Simulation summary

Task: estimate the r²SCAN result for ZrTiZn10 [No. 12].
Answer: unit cell volume 361.4 Å³, number of formula units Z 2 and volume per atom 15.06 Å³

Q: What does r²SCAN give for MgPd4Cu4 [No. 139]?
A: The unit cell volume is 244.6 Å³ and the number of formula units Z is 2.

Q: What does PBEsol give for Hf2MoVN2 [No. 6]?
A: The unit cell volume is 77.11 Å³ and the number of atoms in the cell is 6.

Task: estimate the r²SCAN result for hexagonal WC.
Answer: unit cell volume 20.83 Å³, number of atoms in the cell 2 and volume per atom 10.42 Å³